crystal; space group; functional; result
delafossite CuAlO2; R-3m; AM05; "unit cell volume (hexagonal axes, Z = 3) 119.3 Å³; volume per atom 9.944 Å³"
CaO·H2O; Pmmn; PBE; "cell volume 100.0 Å³; number of formula units Z 2"
KTaW2O9; Cm; r²SCAN; "cell volume (Z = 2) 373.9 Å³; volume per atom 14.38 Å³"
Sc3AlN4; Cmmm; PET-OMAD-S (machine-learned potential); "conventional cell volume (16 atoms) 167.7 Å³; volume per atom 10.48 Å³"
Fr₂TaSCl₅; I4mm; r2SCAN+rVV10; unit cell volume (18 atoms) 560.5 Å³
Mo₆Co₅Si₂; C2/m; r²SCAN; volume of the unit cell (26 atoms) 328.6 Å³
KNaWS₄; P2₁/m; r2SCAN+rVV10; "unit cell volume 368.3 Å³; number of atoms in the cell 14"
ZrBi; Cmcm; r²SCAN; "conventional cell volume (Z = 12) 609.4 Å³; volume per atom 25.39 Å³"
Pb₂STe; P4/mmm; LDA; "unit cell volume 114.3 Å³; number of formula units Z 1; volume per atom 28.57 Å³"
ordered Mg₀.₈Zn₀.₂Te; R3̄m; r2SCAN+D4; "cell volume V (hexagonal axes) 762.0 Å³; number of atoms in the cell 30; volume per atom 25.40 Å³"
MnFe₃In₄O₁₂; Pmma; r2SCAN+U+rVV10; "unit cell volume 467.6 Å³; number of atoms in the cell 40; volume per atom 11.69 Å³"
ScHf₂As₃Se₆; P3̄1m; r²SCAN; "cell volume V 610.1 Å³; number of atoms in the cell 24; volume per atom 25.42 Å³"